DFT results

At the DFT (LDA) level, zincblende AlP in F-43m, cubic (uniaxial strain ∥ [001]: +0.8%) shows an average volume per atom of 20 Å3/atom.